Computed values

tetragonal AuCu9Ni2 (space group P4/mmm, tetragonal) was studied in r²SCAN-L, where its DOS within ~0.4 eV of EF equals 0.524 states/eV per atom.

Within r2SCAN meta-GGA, Cd(Pt) in L1₁-ordered CuPt (Cd doping level: 25%) is found to have a DOS within ~0.4 eV of EF of 0.443 states/eV per atom.